First-principles data

tetragonal Ba1 Cd1 F1 P1 (space group P4/nmm, no. 129) by HSE06 -> high-frequency relative permittivity 6.28, real part of the refractive index 2.51, refractive index anisotropy (Δn) 0.560, below-bandgap Fresnel reflectance 0.184, α$_{el}$ 13.7 Å³ per formula unit